{"compound": "WVN2", "space_group": "P-6m2", "method": "PBE", "unit cell volume (Z = 1) [Å³]": 38.10}
{"compound": "Cu4HfZrSe6", "space_group": "Pm", "method": "PET-OMAD-S+D3(BJ) (machine-learned potential)", "unit cell volume [Å³]": 231.2, "number of atoms in the cell": 12}
{"compound": "WS3", "space_group": "P4/nmm", "method": "LDA", "unit cell volume (8 atoms) [Å³]": 216.9, "volume per atom [Å³]": 27.12}
{"compound": "MnPd5Ag2", "space_group": "I4/mmm", "method": "r²SCAN", "unit cell volume [Å³]": 247.2, "number of formula units Z": 2}
{"compound": "CdFe16Ge7O32", "space_group": "Cm", "method": "r2SCAN+U", "unit cell volume [Å³]": 1219, "number of formula units Z": 2, "volume per atom [Å³]": 10.88}
{"compound": "α-MnMoO4", "method": "r2SCANh", "unit cell volume (Z = 8) [Å³]": 680.6, "volume per atom [Å³]": 14.18}
{"compound": "Zn2Br3I", "space_group": "P-6m2", "method": "PET-MAD-S 1.6 (machine-learned potential)", "unit cell volume [Å³]": 181.1, "number of atoms in the cell": 6}
{"compound": "iridarsenite (IrAs2)", "space_group": "P21/c", "method": "r²SCAN", "unit cell volume (12 atoms) [Å³]": 211.7, "volume per atom [Å³]": 17.64}
{"compound": "HfZrSnTe6", "space_group": "P3m1", "method": "LDA", "unit cell volume (Z = 1) [Å³]": 262.0, "volume per atom [Å³]": 29.11}
{"compound": "Hf2NbGe2", "space_group": "P4/mbm", "method": "HSE06", "unit cell volume [Å³]": 179.9, "number of atoms in the cell": 10}
{"compound": "MgZr2Pd3", "space_group": "P4/mmm", "method": "PBEsol", "unit cell volume [Å³]": 104.0, "number of formula units Z": 1}
{"compound": "YNbO4", "space_group": "P21", "method": "PBEsol", "unit cell volume [Å³]": 140.5, "number of formula units Z": 2}
{"compound": "zinc-blende BeTe", "method": "MACE-MPA-0 (machine-learned potential)", "unit cell volume (8 atoms) [Å³]": 185.4}
{"compound": "YPtAs", "space_group": "P63/mmc", "method": "r²SCAN", "unit cell volume [Å³]": 242.3, "number of atoms in the cell": 12}
{"compound": "Li6CuB4O10", "space_group": "P-1", "method": "r²SCAN", "unit cell volume [Å³]": 198.7, "number of atoms in the cell": 21}
{"compound": "ZrMn2Ru3", "space_group": "P-3m1", "method": "r²SCAN", "unit cell volume (Z = 2) [Å³]": 180.4, "volume per atom [Å³]": 15.03}
{"compound": "Ag4WO5", "space_group": "I4/m", "method": "GAM", "unit cell volume (Z = 2) [Å³]": 311.0}
{"compound": "Ti2InN", "space_group": "P63/mmc", "method": "r²SCAN", "unit cell volume (Z = 2) [Å³]": 114.5}
{"compound": "ZnH2", "space_group": "P42/mnm", "method": "r²SCAN", "unit cell volume [Å³]": 50.88, "number of atoms in the cell": 6, "volume per atom [Å³]": 8.480}
{"compound": "FeCuB2", "space_group": "Imm2", "method": "PBEsol", "unit cell volume (8 atoms) [Å³]": 71.10, "volume per atom [Å³]": 8.887}
{"compound": "NaW2O6", "space_group": "Fm-3m", "method": "r²SCAN", "unit cell volume [Å³]": 450.4, "number of formula units Z": 4}
{"compound": "Mn2RhB2", "space_group": "Cmmm", "method": "SevenNet-0 (machine-learned potential)", "remark": "doubtful: it relaxed to a cell whose proportions differ from the given one's by over 8%", "unit cell volume [Å³]": 99.56, "number of formula units Z": 2, "volume per atom [Å³]": 9.956}
{"compound": "Pt3Te5Se", "space_group": "R3", "method": "HSE06+D3(BJ)", "unit cell volume (hexagonal axes) [Å³]": 605.1, "number of formula units Z": 3}
{"compound": "RbHS", "space_group": "I4mm", "method": "SCAN", "unit cell volume [Å³]": 170.8, "number of atoms in the cell": 6}